Computed values

formula; space group; theory; result
AgCuF4; I4/mcm, tetragonal; r²SCAN shifted to the HSE06 gap; "ordinary-ray index of refraction at a wavelength of 589 nm 3.16; index of refraction for c-polarized light (589 nm) 3.38"
KNaMnH9; Pnma; r²SCAN shifted to the HSE06 gap; "n_a(589 nm) 1.80; refractive index along the b axis at 589 nm 1.79; index of refraction for c-polarized light (589 nm) 1.79"
clinopyroxene CaZnGe2O6; C2/c, monoclinic; r²SCAN shifted to the HSE06 gap; "n(589 nm) at 18° from c 1.81; refractive index along the b axis at 589 nm 1.82; n(589 nm) at 33° from the a axis 1.86"
IrSbS; P2_1/c, monoclinic; r²SCAN shifted to the HSE06 gap; "n(589 nm) at 44° from c 4.19; refractive index along the b axis at 589 nm 4.41; n(589 nm) at 30° from the a axis 4.45"
GdInO3; P6_3cm, hexagonal; r²SCAN shifted to the HSE06 gap; "ordinary-ray index of refraction at a wavelength of 589 nm 2.02; index of refraction for c-polarized light (589 nm) 2.03"
Fr3AgF4; Immm, orthorhombic; r²SCAN shifted to the HSE06 gap; "n_a(589 nm) 1.65; refractive index along the b axis at 589 nm 1.63; index of refraction for c-polarized light (589 nm) 1.64"
Sc(SH)S; Cmc2_1, orthorhombic; r²SCAN+rVV10 shifted to the HSE06 gap; "n_a(589 nm) 2.42; refractive index along the b axis at 589 nm 2.30; index of refraction for c-polarized light (589 nm) 2.60"
NaSb2F7·H2O; P2_1/c, monoclinic; r²SCAN shifted to the HSE06 gap; "n(589 nm) at 17° from the a axis 1.62; refractive index along the b axis at 589 nm 1.65; n(589 nm) at 23° from c 1.66"
Sr(AsF3)(AsF6)2; P2_12_12_1, orthorhombic; r²SCAN shifted to the HSE06 gap; "n_a(589 nm) 1.41; refractive index along the b axis at 589 nm 1.41; index of refraction for c-polarized light (589 nm) 1.40"
NaFe(PO4)F; C2/c, monoclinic; r²SCAN+U shifted to the HSE06 gap; "n(589 nm) at 8° from c 1.70; refractive index along the b axis at 589 nm 1.80; refractive index at 589 nm nearly normal to the bc plane 1.82"
IrSiS; P2_1, monoclinic; r²SCAN shifted to the HSE06 gap; "refractive index along the b axis at 589 nm 4.31; n(589 nm) at 42° from the a axis 4.38; n(589 nm) at 19° from c 4.86"
C20H12Cd3N2O12; P-1; r²SCAN+rVV10 shifted to the HSE06 gap; "index of refraction at 589 nm along a principal axis tilted 37° from b 1.63; n(589 nm) at 52° from the a axis 2.01; n(589 nm) at 42° from the a axis 2.04"
Ca3P2; P-3m1; r²SCAN+rVV10 shifted to the HSE06 gap; "ordinary-ray index of refraction at a wavelength of 589 nm 2.99; index of refraction for c-polarized light (589 nm) 3.05"
MnH2S2; C2/m, monoclinic; r²SCAN+rVV10 shifted to the HSE06 gap; "refractive index along the b axis at 589 nm 2.78; refractive index n for 589 nm light polarised normal to (001) 2.67; n_a(589 nm) 3.74"
alpha-Y2Si2O7; -; r²SCAN shifted to the HSE06 gap; "n(589 nm) at 34° from c 1.77; index of refraction at 589 nm along a principal axis tilted 18° from b 1.78; n(589 nm) at 37° from the a axis 1.80"
ZrSeS; P2_1/m, monoclinic; r²SCAN+rVV10 shifted to the HSE06 gap; "n(589 nm) at 3° from c 3.74; refractive index at 589 nm nearly normal to the bc plane 4.47; refractive index along the b axis at 589 nm 4.66"